{"formula": "AgB26N27", "sg": "Cm, monoclinic", "xc": "r2SCAN+rVV10", "cell volume V [Å³]": 1005, "number of formula units Z": 2, "volume per atom [Å³]": 9.310}
{"formula": "TaPt2S2Se4", "sg": "P3m1, trigonal", "xc": "r2SCAN+rVV10", "unit cell volume (9 atoms) [Å³]": 191.9, "volume per atom [Å³]": 21.32}
{"formula": "Ir5Cd", "sg": "P4/mmm, tetragonal", "xc": "PBEsol", "unit cell volume [Å³]": 88.60, "number of atoms in the cell": 6, "volume per atom [Å³]": 14.77}
{"formula": "HfPd5As", "sg": "P4/mmm, tetragonal", "xc": "r2SCAN", "conventional cell volume (Z = 1) [Å³]": 113.6, "volume per atom [Å³]": 16.23}
{"formula": "In2GeS", "sg": "I-42d", "xc": "r2SCAN", "cell volume [Å³]": 444.8, "number of atoms in the cell": 16}
{"formula": "Cu2ZnCr8TiS16", "sg": "P-4m2, tetragonal", "xc": "r2SCAN", "unit cell volume (Z = 1) [Å³]": 495.6}
{"formula": "B2 nickel monoaluminide", "sg": "Pm-3m, cubic", "xc": "r2SCAN", "unit cell volume (2 atoms) [Å³]": 23.48}
{"formula": "Ta3Nb2C5", "sg": "C2/m, monoclinic", "xc": "PET-OMAD-S (machine-learned potential)", "unit-cell volume [Å³]": 219.6, "number of atoms in the cell": 20}
{"formula": "silver zinc phosphate", "sg": "P21/c, monoclinic", "xc": "r2SCAN", "unit cell volume [Å³]": 392.8, "number of formula units Z": 4}
{"formula": "CaHf4As5", "sg": "I4/m, tetragonal", "xc": "r2SCAN", "conventional cell volume [Å³]": 410.4, "number of atoms in the cell": 20, "volume per atom [Å³]": 20.52}
{"formula": "PbInBr3", "sg": "P21/m, monoclinic", "xc": "r2SCAN+rVV10", "cell volume [Å³]": 351.8, "number of atoms in the cell": 10}
{"formula": "CuBe2GaTe4", "sg": "I-42m, tetragonal", "xc": "r2SCAN", "volume of the conventional unit cell (Z = 2) [Å³]": 399.0}